Simulation summary

Q: What does r²SCAN+rVV10 give for rock-salt MgSe?
A: The total spin moment per formula unit is 0.00 μB.

Q: What does DFT (r2SCAN) give for orthorhombic Ca2ThMn4Si4 [Immm]?
A: The total spin moment per formula unit is 0.00 μB.

Q: What does DFT (r2SCAN) give for monoclinic La2ScCrO6 [C2/c]?
A: The total spin moment per formula unit is 0.00 μB.

Q: What does DFT (r2SCAN) give for orthorhombic Ac2NiPdIn [Amm2]?
A: The total spin moment per formula unit is 0.00 μB.

Q: What does hybrid DFT (HSE06) give for Fe3Co3Pt2 [Fmmm] (remark: doubtful: the cells may be in different spin or electronic states, so their differences needn't come from the stated change; another spin order may be lower)?
A: The total spin moment per formula unit is 16.08 μB.

Q: What does DFT (r2SCAN) give for rhombohedral Pb2TaRuO6 [R-3] (remark: another spin order may be lower)?
A: The total spin moment per formula unit is 1.0 μB.

Task: estimate the r²SCAN+U result for BiFe3O6 [Pc].
Answer: total spin moment per formula unit 0.00 μB

Task: estimate the DFT-PBE result for MnCoPd3Cu3 [Pmm2] (remark: another spin order may be lower).
Answer: total spin moment per formula unit 6.92 μB